- Fd-3m LaNi2(111) on Pmmn TaNi3(100): r2SCAN+rVV10 shortest nearest-neighbor distance across the interface 2.51 angstrom
- Fd-3m C(111) on R-3m GeSb2Te4(0001): r2SCAN+rVV10 shortest nearest-neighbor distance across the interface 2.45 angstrom
- Fm-3m Ag(100) on Pnma GeS(100), fit 2: r2SCAN+rVV10 shortest nearest-neighbor distance across the interface 2.63 angstrom, interface dipole potential step ΔV 0.191 eV
- Pnma PdSi(111) on I-4 BAsO4(100): r2SCAN+rVV10 shortest nearest-neighbor distance across the interface 1.60 angstrom, interface dipole potential step ΔV -0.91 eV
- AlB2-type YSi<sub>2</sub>(11-20)/tetragonal TlInSe<sub>2</sub>(100) interface: r2SCAN+rVV10 shortest nearest-neighbor distance across the interface 2.91 angstrom, interface dipole potential step ΔV -0.751 eV
- L21 Co<sub>2</sub>FeAl(100)/tetragonal Zn<sub>3</sub>P<sub>2</sub>(001) interface: r2SCAN+rVV10 shortest nearest-neighbor distance across the interface 2.21 angstrom, interface dipole potential step ΔV -0.07 eV
- cubic VN(100)/half-Heusler ZrCoBi(100) interface: r2SCAN+rVV10 shortest nearest-neighbor distance across the interface 1.77 angstrom, interface dipole potential step ΔV 0.0639 eV
- body-centered tetragonal In(001)/tetragonal BaAu<sub>2</sub>O<sub>4</sub>(100) interface: r2SCAN+rVV10 shortest nearest-neighbor distance across the interface 2.20 angstrom, interface dipole potential step ΔV 0.00 eV
- P63/mmc Ru(10-10) on P-4m2 InGaSb2(100) [zincblende (110)]: r2SCAN+rVV10 shortest nearest-neighbor distance across the interface 2.43 angstrom, interface dipole potential step ΔV 0.57 eV
- cubic Ta<sub>3</sub>Al<sub>2</sub>C(100)/cubic PbTe(100) interface: r2SCAN+rVV10 shortest nearest-neighbor distance across the interface 2.47 angstrom
- cubic TiIr<sub>3</sub>(110)/orthorhombic CaZrO<sub>3</sub>(010) interface, coincidence cell 2: r2SCAN+rVV10 shortest nearest-neighbor distance across the interface 1.91 angstrom, interface dipole potential step ΔV 0.898 eV
- Ibam Ti6Ge5(010) on Pm-3m SrMnO3(110): r2SCAN+rVV10 shortest nearest-neighbor distance across the interface 1.77 angstrom
- orthorhombic Ta<sub>5</sub>B<sub>6</sub>(111)/orthorhombic SnS(100) interface: r2SCAN+rVV10 shortest nearest-neighbor distance across the interface 1.89 angstrom, interface dipole potential step ΔV 0.546 eV
- hexagonal Ta<sub>3</sub>AlC<sub>2</sub>(0001)/cubic Na<sub>2</sub>Se(111) interface: r2SCAN+rVV10 shortest nearest-neighbor distance across the interface 2.70 angstrom, interface dipole potential step ΔV 3.46 eV
- cubic LaSe(100)/rhombohedral KLaTe<sub>2</sub>(10-14) interface: r2SCAN+rVV10 shortest nearest-neighbor distance across the interface 3.23 angstrom, interface dipole potential step ΔV -0.69 eV
- cubic LaSb(100)/orthorhombic InGaN<sub>2</sub>(010) [wurtzite (10-10)] interface: r2SCAN+rVV10 shortest nearest-neighbor distance across the interface 2.16 angstrom, interface dipole potential step ΔV -0.48 eV